Computed values

[r2SCAN+rVV10] AuBaSbTe₃ in P2₁/m, (11-1) face, Te termination above Ba: perpendicular relaxation of the outermost tellurium atoms away from the slab's central plane = 0.09 Å
[r2SCAN] Ga₅Cu₂Sr in Immm, (103) face, Cu termination above 2 Ga: perpendicular relaxation of the outermost copper atoms away from the slab's central plane = -0.32 Å
[r2SCAN] BeHg₃S₄ in I-42m, (001) face, a half-occupied layer of Hg termination above 2 S: perpendicular relaxation of the outermost mercury atoms away from the slab's central plane = -1.13 Å
[r2SCAN] Ga₂NiLa in Cmmm, (001) face, a half-occupied layer of La₂Ga termination above Ni₂Ga₃: perpendicular relaxation of the outermost lanthanum atoms away from the slab's central plane = -0.15 Å, perpendicular relaxation of the outermost gallium atoms away from the slab's central plane = 0.04 Å